Simulation summary

Calculations on a hydrogen interstitial defect (H_i) in AsS2 (P2_1) with the study of a defect in DD-RSH-CAM (with r2SCAN+rVV10's lattice and size correction) yield a DD-RSH-CAM acceptor ionisation energy of the defect, measured from the valence band edge of 1.27 eV, a min(E_T − E_V, E_C − E_T) for the deepest defect level in DD-RSH-CAM of 1.08 eV, an E_C − E_D of interstitial hydrogen (DD-RSH-CAM) of 1.08 eV and a H⁺ interstitial formation energy for E_F at the top of the valence band (DD-RSH-CAM, chemical potential set by H2 gas) of 0.04 eV.